Zn4LiAs3 (space group R-3m) by DFT (PBEsol) -> density 5.528 g/cm³, mean distance to the nearest neighbour 2.514 Å, lattice constant a 4.094 Å, lattice constant c 30.62 Å, mean distance from the Li site to its 6 nearest neighbours 2.843 Å